With r2SCAN, we obtain for Cu3Na2KTe3 (P-6m2) a net moment of 0.00 μB/formula unit.
Calculations on Ni3ZrSi2 (C2/m) with r2SCAN yield a net moment per formula unit of 0.00 μB.
Calculations on CuDyAs2 (P4/nmm) with r2SCAN (remark: other calculations of this phase find no net moment) yield a magnetic moment of 4.87 μB per formula unit.
With r2SCAN+rVV10, we obtain for SnSiO3 (R-3) a net moment per formula unit of 0.00 μB.
With r2SCAN+U, we obtain for CoCs3Cl5 (I4/mcm) (remark: the magnetic order is undecided) a magnetic moment per formula unit of 3.00 μB.
Calculations on K2NiP2 (Cmcm) with HSE06 yield a net magnetic moment of 0.00 μB per formula unit.
With PBE, we obtain for Gd2CuSi (Fm-3m) a net moment of 14.77 μB/formula unit.
Calculations on Al2YbCeO6 (Imm2) with r2SCAN+U yield a net magnetic moment of 0.00 μB/formula unit.
With r2SCAN+U, we obtain for MnFeO2 (Pmc21) a total magnetic moment of 1.0 μB/formula unit.
With r2SCAN, we obtain for Ga4Ir2ScEr (Amm2) (remark: 4f moments left out) a total spin moment of 0.00 μB/formula unit.
Calculations on Co2ZrP2 (I4/mmm) with HSE06 (remark: other calculations of this phase find no net moment) yield a magnetic moment per formula unit of 1.57 μB.
With PBEsol, we obtain for VAg3S4 (P-43m) a total spin moment of 0.00 μB/formula unit.
With PBE, we obtain for ScLu2O4Br (Cmcm) a magnetic moment of 0.00 μB/formula unit.
With r2SCAN, we obtain for CuPF6 (R-3) a M_tot per f.u. of 0.00 μ_B.
Calculations on VGaCGe (P3m1) with PBEsol (remark: another spin order may be lower) yield a magnetic moment of 0.72 μB/formula unit.
Calculations on V2ZrO4 (P3_121) with r2SCAN yield a net magnetic moment of 0.00 μB per formula unit.